First-principles data

Nb₃TiO₆ (No. 148)
functional: r²SCAN+U
modulus of rigidity: 79.1 GPa
Young's modulus E: 204 GPa
Poisson's ratio (μ): 0.29
crystallographic density Dx: 5.36 g cm⁻³
K: 164 GPa
universal elastic anisotropy index: 0.72

CuIr₂Ti₃ (No. 65)
functional: r2SCAN
modulus of rigidity: 74.6 GPa
Young's modulus E: 200 GPa
Poisson's ratio (μ): 0.34
crystallographic density Dx: 11.2 g cm⁻³
K: 210 GPa
universal elastic anisotropy index: 1.4

Rh₂MgSc (No. 123)
functional: r2SCAN
modulus of rigidity: 65.9 GPa
Young's modulus E: 171 GPa
Poisson's ratio (μ): 0.30
crystallographic density Dx: 7.34 g cm⁻³
K: 140 GPa
universal elastic anisotropy index: 0.01

ZnCa₅O₆ (No. 12)
functional: r2SCAN
modulus of rigidity: 69.8 GPa
Young's modulus E: 176 GPa
Poisson's ratio (μ): 0.26
crystallographic density Dx: 3.83 g cm⁻³
K: 124 GPa
universal elastic anisotropy index: 0.11